r2SCAN+D3(BJ)-ATM gives As$_4$Te$_2$S in R$\bar{3}$m, #166 a volume of the conventional unit cell (hexagonal axes) of 520.5 Å³, a number of formula units Z of 3 and a volume per atom of 24.78 Å³.
DFT (r2SCAN) gives ScNi2Si2 in I4/mmm a unit cell volume of 137.1 Å³, a number of formula units Z of 2 and a volume per atom of 13.71 Å³.
DFT (PBEsol) predicts that CrCu$_4$ in I4/m, #87 has a unit cell volume (10 atoms) of 118.0 Å³.
PET-OMat-S (machine-learned potential) gives zinc-blende ZnS in F$\bar{4}$3m, #216 a conventional cell volume (8 atoms) of 161.6 Å³.
DFT (PBEsol) gives orthorhombic LiAlZr2O6 in Pmm2 a volume of the conventional unit cell (Z = 1) of 127.7 Å³.
r2SCAN+rVV10 predicts that Ta$_2$PtSe$_6$ in C2/m, #12 has a volume of the unit cell (Z = 2) of 401.2 Å³.
DFT-LDA predicts that K$_2$PdCl$_4$ in P4/mmm, #123 has a volume of the unit cell of 179.5 Å³ and a number of formula units Z of 1.
PBE+D3(BJ) predicts that Al8P5As3 in Pm has a volume of the unit cell (16 atoms) of 343.3 Å³.
MACE-MPA-0 (machine-learned potential) predicts that rock-salt EuO has a cell volume V of 131.4 Å³ and a number of atoms in the cell of 8.
BEEF-vdW gives CdB in R$\bar{3}$m, #166 (remark: doubtful: it relaxed to a cell whose proportions differ from the given one's by over 8%) a volume of the conventional unit cell (hexagonal axes) of 175.1 Å³ and a number of formula units Z of 6.
DFT (PBEsol) predicts that KCu4P3 in R-3m has a volume of the conventional unit cell (hexagonal axes, 24 atoms) of 405.0 Å³.
DFT (r2SCAN) gives NbSi$_2$ in Cmcm, #63 a cell volume V (12 atoms) of 180.2 Å³.
DFT-LDA predicts that Hf$_2$TaInC in P4/mmm, #123 has a cell volume V (Z = 1) of 84.27 Å³ and a volume per atom of 16.85 Å³.
r2SCAN+rVV10 predicts that CrPS in Pmn21 has a cell volume V of 98.88 Å³, a number of formula units Z of 2 and a volume per atom of 16.48 Å³.
DFT (PBEsol) gives Ba$_2$Zn$_2$GeSn in P$\bar{6}$m2, #187 a unit cell volume of 171.7 Å³, a number of atoms in the cell of 6 and a volume per atom of 28.62 Å³.
DFT (PBEsol) gives BGaAlSb$_3$ in P3m1, #156 a unit cell volume (Z = 1) of 151.2 Å³ and a volume per atom of 25.21 Å³.
DFT (PBEsol) predicts that WC in P6$_3$mc, #186 has a conventional cell volume of 49.42 Å³, a number of atoms in the cell of 4 and a volume per atom of 12.35 Å³.
PET-OMat-S (machine-learned potential) gives Sc$_8$CoIr in P$\bar{1}$, #2 a unit cell volume of 213.3 Å³ and a number of formula units Z of 1.
PET-OMat-S (machine-learned potential) gives SnGeSi$_2$O$_8$ in Cmmm, #65 a cell volume V of 229.0 Å³ and a number of formula units Z of 2.
PBE0 predicts that cubic perovskite SrHfO$_3$ has a volume of the unit cell of 69.95 Å³, a number of formula units Z of 1 and a volume per atom of 13.99 Å³.
DFT (PBEsol) predicts that NbSiC$_2$ in P6$_3$mc, #186 has a unit cell volume (Z = 2) of 97.44 Å³.
r2SCAN+rVV10 predicts that NaLuPd2F8 in I422 has a unit cell volume of 304.3 Å³, a number of formula units Z of 2 and a volume per atom of 12.68 Å³.
DFT (r2SCAN) predicts that SrGePN3 in P21/c has a cell volume of 335.0 Å³ and a number of formula units Z of 4.
PET-MAD-S 1.6 (machine-learned potential) gives CsKCd2As2 in C2/m a unit cell volume of 388.7 Å³, a number of atoms in the cell of 12 and a volume per atom of 32.39 Å³.